Cs2MgGe4 (F-43m)
functional: HSE06 hybrid DFT
theoretical bandgap energy: 1.67 eV

Pr3Re2N6 (I4/mmm)
functional: isotropic Eliashberg theory in r²SCAN
r2SCAN-based critical temperature within the isotropic Migdal–Eliashberg formalism: 14.4 K

C13HF9N2 (P-1)
functional: r²SCAN+rVV10
electric field gradient Vzz at H: 2.99 ×10²¹ V/m²
EFG asymmetry (H): 0.18
absolute value of eQV_zz/h at the hydrogen nucleus: 0.206 MHz
highest NQR transition frequency for H: 0.164 MHz

amorphous Zr75Al15Ta10 oxide
functional: r²SCAN+rVV10
remark: a learned potential made the glass
minimum thermal conductivity at 300 K (Cahill-Pohl model): 1.1 W/mK
κ_min (Cahill-Pohl, high-T limit): 1.3 W/mK
P-wave velocity VP: 5.90 km/s
transverse sound speed cT: 3.08 km/s

AgAl3As2Se2 (P-4m2), O on As's site
functional: r²SCAN with HSE06 band edges
transition level ε(+/0) measured from the VBM: 1.21 eV
donor ionization energy (+/0): 0.86 eV
acceptor ionization energy (0/-): 1.30 eV
transition level ε(0/-) measured down from the CBM: 0.76 eV

ScAlO3 perovskite, point defect Cl_O, 4c lattice site at (0.46, 0.25, 0.62) in reduced coordinates
functional: r²SCAN with HSE06 band edges
remark: further charges may be stable
PL band width W(300 K) for hole capture by the 0 state: 0.62 eV

WSe2 (P-6m2), electron carriers
functional: HSE06 + SOC
Seebeck coefficient at 600 K and a carrier concentration of 1e+18 cm⁻³: -654 μV/K
Seebeck coefficient at 600 K and a carrier concentration of 1e+19 cm⁻³: -456 μV/K
Seebeck coefficient at 600 K and a carrier concentration of 1e+20 cm⁻³: -266 μV/K
Seebeck coefficient at 600 K and a carrier concentration of 1e+21 cm⁻³: -115 μV/K

ZrTiMo (P3m1)
functional: r2SCAN meta-GGA
density of states N(E) averaged over approximately EF ± 0.2 eV: 0.895 states/eV per atom
Fermi-surface average of vF: 2.972 10⁵ m/s
Drude ħω_p (rms average over x, y and z): 4.024 eV
bare in-plane plasma frequency ωp,ab: 2.764 eV
free-carrier plasma energy in the c direction: 5.770 eV
orientation-averaged ρλ product: 12.98 10⁻¹⁶ Ω m²